Y3Ag2Sn intermetallic (Cmmm, no. 65) by DFT (r2SCAN) -> ε2 at 3 eV excluding the intraband (Drude) term 11, ε2 at 5 eV excluding the intraband (Drude) term 6.1
palladium silver antimonide Pd5Ag2Sb (I4/mmm, no. 139) by vdW-DF-cx -> calculated electronic band gap 0.00 eV
rock-salt MgO, magnesium divacancy by hybrid DFT (HSE06) (remark: v_Mg–v_Mg(-4) may not be converged) -> pairing energy (V(Mg)[-2] + V(Mg)[-2] -> (V(Mg)–V(Mg))[-4], positive means attraction) -1.79 eV
D022 NbAl3 (I4/mmm, no. 139), electrons by r²SCAN with spin–orbit coupling (remark: The undoped crystal's own electrons and holes change the coefficient by 10 μV/K or more up to 10²⁰ per cm³ at 300 K, up to 10²⁰ at 600 K and up to 10²¹ at 900 K, and the second set's often at heavier doping and lower temperature too. Those values, of which some even have their sign reversed, hang on the overlap, and on giving electrons and holes the same relaxation time. HSE06 gives these bands no gap) -> S at carrier concentration 1e+18 cm⁻³ and T = 600 K 14 μV/K, S at carrier concentration 1e+19 cm⁻³ and T = 600 K 13 μV/K, S at carrier concentration 1e+20 cm⁻³ and T = 600 K 10 μV/K, S at carrier concentration 1e+21 cm⁻³ and T = 600 K -24 μV/K
C15H13FO2 (P-1, no. 2) by r²SCAN+rVV10 -> V/N 8.9 Å³/atom
La2MgTiO6 (P21/c), Zr on La's site by r²SCAN with HSE06 band edges (remark: further charges may be stable) -> zero-phonon line energy E_ZPL for capture of a hole by the defect with charge 0 3.96 eV, structural relaxation energy after a defect of charge 0 captures a hole 0.88 eV, mean phonon energy Eph for capture of a hole by the 0 charge state 69 meV, lower limit on the Huang–Rhys factor for hole capture by a center of charge 0 12.7, ΔEb (classical, nonradiative hole capture, q = 0) 2.69 eV, luminescence peak if a centre of charge 0 captures a hole radiatively 3.08 eV
lanthanum gallium oxide La4Ga6O15 (Ima2, no. 46), at 300 K by DFT (r2SCAN) -> lattice contribution to the thermal conductivity parallel to a 1.2 W/m·K, κph ∥ b 1.4 W/m·K, lattice thermal conductivity along the c axis 1.1 W/m·K
ZrCuSi2 (P4/nmm), neutral Cu vacancy, Cu-rich by DFT (r2SCAN) -> E_form 1.45 eV